Calculated properties

| Formula | Symmetry | Method | Remark | Result |
|---|---|---|---|---|
| Mg3MnTe4 | P-4m2 | r2SCAN+rVV10 shifted to the HSE06 gap | - | refractive index at 589 nm (across c) 2.42; refractive index at 589 nm (along c) 2.39 |
| Gd5V2O12 | C2 | r2SCAN+U | without LO-TO splitting | top optical phonon 756 cm⁻¹ |